Within r2SCAN+rVV10, Ga5As4 [I-4m2] is found to have a net moment per formula unit of 0.00 μB. barium sulfite (BaSO3) [P21/m] was studied in PBE0, where its magnetic moment per formula unit equals 0.00 μB.